Al3Ga3P4As2 [P3m1]; WC; unit cell volume: 253.2 Å³; number of formula units Z: 1; volume per atom: 21.10 Å³
YBiIrSe5 [P-3m1]; r²SCAN+rVV10; unit cell volume (Z = 2): 404.5 Å³
PbAg2GeO4 [P-6m2]; PET-OMat-S (machine-learned potential); unit cell volume: 133.0 Å³; number of atoms in the cell: 8; volume per atom: 16.63 Å³
La2GeI2 [C2/m]; MACE-MPA-0+D3(BJ) (machine-learned potential); unit cell volume (10 atoms): 361.0 Å³
RuFeTiHf [P4mm]; r²SCAN; unit cell volume (Z = 1): 60.00 Å³
HgPdCs2Br6 [I4/mmm]; HSE; unit cell volume: 732.3 Å³; number of formula units Z: 2
MgCa6Sr [Amm2]; r²SCAN; unit cell volume (Z = 2): 668.6 Å³
B2 NaCl [Pm-3m]; r²SCAN0; unit cell volume: 41.24 Å³; number of formula units Z: 1; volume per atom: 20.62 Å³
ZrMg4N4 [P-43m]; TPSS; unit cell volume (Z = 1): 120.0 Å³
AlZn2 [Cmcm]; r²SCAN; unit cell volume (Z = 4): 187.9 Å³; volume per atom: 15.66 Å³
Mg2ZnS3 [Cmc21]; HSE; unit cell volume: 522.2 Å³; number of formula units Z: 4
Sn3P4 [P63/m]; GGA-PBE; unit cell volume (14 atoms): 422.8 Å³
MgLiNaTe2 [Cm]; HSE; unit cell volume (10 atoms): 281.7 Å³; volume per atom: 28.17 Å³
NaZnInTe3 [Cc]; r²SCAN; unit cell volume: 830.9 Å³; number of formula units Z: 4
Os2DySiC [Cmcm]; r²SCAN; unit cell volume (20 atoms): 302.0 Å³
Sc2CF2 [P-3m1]; SevenNet-l3i5 (machine-learned potential); unit cell volume: 67.85 Å³; number of atoms in the cell: 5; volume per atom: 13.57 Å³
SnNb2B3 [Cmmm]; r²SCAN; unit cell volume: 927.4 Å³; number of formula units Z: 12; volume per atom: 12.88 Å³
Ag2BaSiSe2Te2 [Fmm2]; PET-OMAD-S (machine-learned potential); unit cell volume: 897.3 Å³; number of formula units Z: 4
In3Ti4 [P6/mmm]; optB86b-vdW; unit cell volume: 132.2 Å³; number of atoms in the cell: 7
CsRb2Na3As2 [R-3m]; HSE; unit cell volume (hexagonal axes): 924.2 Å³; number of formula units Z: 3
CaCdO2 [R-3m]; r²SCAN; unit cell volume (hexagonal axes): 161.5 Å³; number of atoms in the cell: 12; volume per atom: 13.46 Å³
bcc Ni; GGA-PBE; unit cell volume: 21.96 Å³; number of atoms in the cell: 2
Pt6Ni2Sr4Si7Ge [I-42m]; r²SCAN; unit cell volume: 720.9 Å³; number of formula units Z: 2
RbMoTeO6 [P312]; r²SCAN-L; unit cell volume: 151.2 Å³; number of atoms in the cell: 9